First-principles data

Compound, Symmetry, Case, Functional, Remark, Result
triclinic C₂₆H₁₀F₂N₄S₂, P-1, -, HLE17, -, calculated lowest direct bandgap 0.409 eV
SiO₂(100) (I-42d) covered by β-KBiS₂(10-14), -, -, r²SCAN+rVV10 with HSE06 band edges, -, VBO (KBiS₂ relative to SiO₂) 3.79 eV
orthorhombic TiW₅, Cmmm, -, DFT-r2SCAN, -, average Ti Bader charge 1.27 e; average W Bader charge -0.25 e
delafossite CuInO₂, R-3m, conduction-band electrons, r²SCAN + spin-orbit coupling, "The undoped crystal's own electrons and holes change the coefficient by 10 μV/K or more up to 10¹⁸ per cm³ at 600 K and up to 10¹⁹ at 900 K, and the second set's often at heavier doping and lower temperature too. Those values hang on the gap, and on giving electrons and holes the same relaxation time. r2SCAN usually makes a gap too narrow. HSE06 gives these bands a gap of 1.68 eV", 900 K Seebeck coefficient when doped to 1e+18 carriers per cubic centimeter -231 uV/K; 900 K Seebeck coefficient when doped to 1e+19 carriers per cubic centimeter -292 uV/K; 900 K Seebeck coefficient when doped to 1e+20 carriers per cubic centimeter -168 uV/K
monoclinic VPd₆Cu₅, C2/m, "Pt_Cu (site 3 of 3), site fraction 1/15", DFT-HSE06, -, DOS within ~0.4 eV of EF 0.379 states/eV per atom
monoclinic PoSeS, P2₁/m, -, DFT-HSE06, -, "calculated Eg^dir 1.07 eV; calculated Eg (with SOC) 0.28 eV; calculated direct gap Eg,dir with spin-orbit coupling included 0.37 eV"
PbN2S2, P212121, -, r²SCAN+rVV10 shifted to the HSE06 gap, -, calculated absorption threshold measured from the band-gap energy 0.30 eV; direct-transition absorption onset at α = 10 × 10⁴ cm⁻¹ 2.31 eV; optical absorption coefficient for vertical transitions at a wavelength of 589 nm 1.7 per μm; η_max of an ideal 0.5 μm thick solar cell (direct transitions only) 19.2 %
tetragonal ZnZrN, P4/nmm, -, DFT-r2SCAN, -, E_f -1.3 eV/atom
monoclinic La₃AsTe₂, C2/m, -, r²SCAN+rVV10, -, V/N 32 Å^3/atom
Yb2FeS4, Fd-3m, -, DFT-r2SCAN, -, spontaneous magnetization 0.44 T; spin polarization at the Fermi level -100 %
orthorhombic Tl₂BiSbS₄, Imma, -, r²SCAN+rVV10, -, Fermi-level DOS projected onto S 3p orbitals (per eV per S atom) 0.005
CaFe2Sb2(PO4)6, R-3, -, r²SCAN+U, -, "u_rms,∥c(P, 298 K) 0.068 Å; u_rms of P perpendicular to c at 298 K 0.066 Å; u_rms,∥c(O, 298 K) 0.102 Å; u_rms of O perpendicular to c at 298 K 0.096 Å"